formula & symmetry & case & theory & remark & volume [Å³/atom] \\
\hline
Zr4NiGa & P4/mcc & external pressure of 6 GPa & DFT (PBEsol) & - & 17.9 \\
VCrB2 & Amm2 & +2.25% biaxial strain in the (001) plane & DFT (r2SCAN) & - & 8.9 \\
CaYRh2 & P4/mmm & - & DFT (r2SCAN) & - & 19.6 \\
Hf2ZnN & Cmcm & - & DFT (r2SCAN) & - & 15.0 \\
LaRh2PtB & P4/mmm & - & OFR2 & - & 15.6 \\
ordered W0.5Mo0.5S1.5Se0.5 & P3m1 & +2.4% uniaxial deformation along [0001] & GFN1-xTB (tight binding) & doubtful: it relaxed to a cell whose proportions differ from the given one's by over 8% & 18.1 \\
SrZrP2O8 & P-3m1 & - & BEEF-vdW & - & 14.6 \\
Li3PrPm2Se6 & C2/m & - & DFT (r2SCAN) & - & 24.9 \\